First-principles data

At the DFT-r2SCAN level, TiRhAg2 in I4/mmm, No. 139 shows a conventional cell volume (Z = 2) of 125.2 Å³.
At the DFT-r2SCAN level, Cd4ZnSeTe4 in I-4m2, No. 119 shows a unit-cell volume (20 atoms) of 650.8 Å³ and a volume per atom of 32.54 Å³.